* BaNd2ZnO5 (space group I4/mcm): r2SCAN ΔE_f -3.04 eV/atom
* OsTe2 (space group Pa-3): r2SCAN+rVV10 ΔE_f -0.15 eV/atom
* Li2Ge (space group Cmcm): r2SCAN ΔE_f -0.32 eV/atom
* HoCu4In (space group F-43m): r2SCAN ΔE_f -0.32 eV/atom
* BeCrO4 (space group I-4): r2SCAN ΔE_f -2.11 eV/atom
* Co4Pt3Sn (space group P-4m2): r2SCAN ΔE_f -0.14 eV/atom
* Au2CuSn3 (space group P-3m1): PBEsol ΔE_f -0.18 eV/atom
* Ba2BiF (space group P4/nmm): r2SCAN ΔE_f -2.31 eV/atom
* SeI3Br2 (space group Pmm2): r2SCAN+rVV10 ΔE_f 0.07 eV/atom
* Be2BrF3 (space group C2): r2SCAN ΔE_f -2.89 eV/atom
* CsRbPt (space group Pnma): r2SCAN ΔE_f -0.08 eV/atom
* ordered Mg0.25Zn0.75Se (space group P-43m): PET-OMAD-S (machine-learned potential) ΔE_f -0.80 eV/atom
* RbAgSe (space group P63/mmc): r2SCAN+rVV10 ΔE_f -0.80 eV/atom
* Ca2Mg12Sn7 (space group P-6): r2SCAN ΔE_f -0.34 eV/atom
* SrCuSi (space group P-6m2): r2SCAN ΔE_f -0.38 eV/atom
* CrO (space group P42/mmc): PBE+U ΔE_f -2.03 eV/atom
* SrCo(TeO3)2 (space group P21): r2SCAN+U ΔE_f -1.66 eV/atom
* Ca2Mn2CuAs3 (space group P63/mmc): r2SCAN ΔE_f -0.93 eV/atom
* CuTa3O8 (space group Amm2), NM calculation: PBE ΔE_f -2.42 eV/atom
* cubic perovskite AgNiF3: HSE06+D3 ΔE_f -1.84 eV/atom
* HgF2 (space group P4/mmm): r2SCAN ΔE_f -1.56 eV/atom; vs measured: HgF2 (fluorite (C1), Fm-3m): formation enthalpy -422.6 kJ/mol (298.15 K)
* Y7Ru2N4 (space group I4/mmm): r2SCAN+rVV10 ΔE_f -1.36 eV/atom
* CsPt3Pb3Bi (space group R-3m): r2SCAN ΔE_f -0.26 eV/atom
* WIr (space group Cmcm): PBE ΔE_f -0.13 eV/atom